With r²SCANh, we obtain for ZnBeSi₂N₄ (No. 82) a unit-cell volume (16 atoms) of 147.7 Å³.